Simulation summary

Compound	Space group	Case	Method	Result
YSiF₇	P2₁	-	r2SCAN	phonon entropy at 50 K 11.7 J/(mol K); phonon entropy at 100 K 44.1 J/(mol K); phonon entropy at 200 K 115.2 J/(mol K); phonon entropy at 298 K 177.3 J/(mol K); phonon entropy at 600 K 311.4 J/(mol K); phonon entropy at 1000 K 420.3 J/(mol K)
GaRh₅Ca₂Ge₂	P4/mbm	-	r2SCAN	energy above the convex hull 49 meV/atom; E_coh 4.88 eV/atom; D(E_F) 0.34 per eV per atom; γ_bare 8.0 mJ/(mol K²); ρ_calc 8.22 g/cm3
SnAg₂Ca₂	P4/mbm	-	r2SCAN	energy above the convex hull 82 meV/atom; E_coh 3.04 eV/atom; D(E_F) 0.38 per eV per atom; γ_bare 4.45 mJ/(mol K²); ρ_calc 5.53 g/cm3; formation energy per atom including spin-orbit coupling -0.412 eV/atom
IrRhNiFe	Pmm2	-	r2SCAN	energy above the convex hull 54 meV/atom; E_coh 5.55 eV/atom; D(E_F) 0.67 per eV per atom; γ_bare 6.36 mJ/(mol K²); ρ_calc 13.32 g/cm3; formation energy per atom including spin-orbit coupling -0.080 eV/atom
Sr3NpZr2N6	C2/m	-	r2SCAN	energy above the convex hull 3 meV/atom; E_coh 5.66 eV/atom; D(E_F) 0.07 per eV per atom; γ_bare 2.2 mJ/(mol K²); ρ_calc 6.96 g/cm3; formation energy per atom including spin-orbit coupling -1.505 eV/atom
Fe₄ZnCu₃O₁₂	Im-3	-	r²SCAN+U	energy above the convex hull 132 meV/atom; D(E_F) 0.19 per eV per atom; γ_bare 9.0 mJ/(mol K²); ρ_calc 5.72 g/cm3
Al₂Fe₃	Fdd2	(010) plane strained biaxially by -0.8%	PBEsol+DMFT	Sommerfeld parameter γ 56.85 mJ/(mol K²)
Pd₂Y₄O	P2₁/m	-	r2SCAN	energy above the convex hull 55 meV/atom; E_coh 5.33 eV/atom; D(E_F) 0.76 per eV per atom; γ_bare 12.60 mJ/(mol K²); ρ_calc 5.87 g/cm3
V6InAl	Pm-3	-	r2SCAN	energy above the convex hull 86 meV/atom; E_coh 4.32 eV/atom; D(E_F) 0.78 per eV per atom; γ_bare 14.80 mJ/(mol K²); ρ_calc 6.15 g/cm3
Ca4Ru6O19	I23	-	r2SCAN	phonon entropy at 50 K 35 J/(mol K); phonon entropy at 100 K 133 J/(mol K); phonon entropy at 200 K 360 J/(mol K); phonon entropy at 298 K 557 J/(mol K); phonon entropy at 600 K 992 J/(mol K); phonon entropy at 1000 K 1343 J/(mol K)
BaCrPu2N4	Cmcm	-	r2SCAN	E_coh 5.13 eV/atom; D(E_F) 0.39 per eV per atom; γ_bare 7.36 mJ/(mol K²); ρ_calc 9.59 g/cm3; formation energy per atom including spin-orbit coupling -1.256 eV/atom
CaIn2S4	Cccm	-	r2SCAN	constant-volume heat capacity (Cv, 50 K) 51.8 J/(mol K); constant-volume heat capacity (Cv, 100 K) 102.9 J/(mol K); constant-volume heat capacity (Cv, 200 K) 147.0 J/(mol K); constant-volume heat capacity (Cv, 298 K) 161.0 J/(mol K); constant-volume heat capacity (Cv, 600 K) 170.8 J/(mol K); constant-volume heat capacity (Cv, 1000 K) 173.6 J/(mol K)